Ga4AlAs4Sb (space group Imm2) by GFN1-xTB (tight binding) => volume of the conventional unit cell 490.2 Å³, number of atoms in the cell 20, volume per atom 24.51 Å³
AlIn2P2As (space group No. 44) by MACE-MPA-0 (machine-learned potential) => unit cell volume (Z = 2) 305.0 Å³
natisite-type lithium titanium silicate by MACE-MPA-0 (machine-learned potential) => conventional cell volume 188.9 Å³, number of atoms in the cell 18
CoAgRu (space group No. 25) by r²SCAN => conventional cell volume (6 atoms) 85.15 Å³
K6MnSb5S12 (space group C2) by r²SCAN+rVV10 => unit cell volume 1361 Å³, number of formula units Z 2, volume per atom 28.35 Å³
KGdZn6Ni12O32 (space group Cm) by r²SCAN+U => unit cell volume (Z = 2) 1059 Å³, volume per atom 10.18 Å³
Sn2TiO6 (space group No. 162) by LDA+U => conventional cell volume (Z = 1) 100.9 Å³, volume per atom 11.21 Å³
Cu2MgSrH6 (space group No. 15) by r²SCAN => unit-cell volume (Z = 4) 426.4 Å³